Computed values

CaNi₄Al₈ in #139
functional: DFT (r2SCAN)
volume-normalised absorption cross-section of a small spherical particle in water over 400–700 nm: 12 μm²/μm³
volume-normalised absorption cross-section of a small spherical particle in water over 700–1350 nm: 5.7 μm²/μm³

Ba₂Zr₂O₅ in #123
functional: DFT (r2SCAN)
volume-normalised absorption cross-section of a small spherical particle in water over 400–700 nm: 8.0 μm²/μm³
volume-normalised absorption cross-section of a small spherical particle in water over 700–1350 nm: 14 μm²/μm³

Nb14MoRu in Cmmm
functional: DFT (r2SCAN)
volume-normalised absorption cross-section of a small spherical particle in water over 400–700 nm: 12 μm²/μm³
volume-normalised absorption cross-section of a small spherical particle in water over 700–1350 nm: 3.8 μm²/μm³

LaY₃S₄ in #65
functional: DFT (r2SCAN)
volume-normalised absorption cross-section of a small spherical particle in water over 400–700 nm: 63 μm²/μm³
volume-normalised absorption cross-section of a small spherical particle in water over 700–1350 nm: 3.5 μm²/μm³

PtAu₂ in #164
functional: DFT (r2SCAN)
volume-normalised absorption cross-section of a small spherical particle in water over 400–700 nm: 21 μm²/μm³
volume-normalised absorption cross-section of a small spherical particle in water over 700–1350 nm: 4.1 μm²/μm³

GaHf₂Te₄ in #12
functional: r2SCAN+rVV10
volume-normalised absorption cross-section of a small spherical particle in water over 400–700 nm: 14 μm²/μm³
volume-normalised absorption cross-section of a small spherical particle in water over 700–1350 nm: 3.7 μm²/μm³

SrY12Ni6 in Im-3
functional: DFT (r2SCAN)
volume-normalised absorption cross-section of a small spherical particle in water over 400–700 nm: 19 μm²/μm³
volume-normalised absorption cross-section of a small spherical particle in water over 700–1350 nm: 5.6 μm²/μm³

Pd₂As in #38
functional: DFT (r2SCAN)
volume-normalised absorption cross-section of a small spherical particle in water over 400–700 nm: 17 μm²/μm³
volume-normalised absorption cross-section of a small spherical particle in water over 700–1350 nm: 5.0 μm²/μm³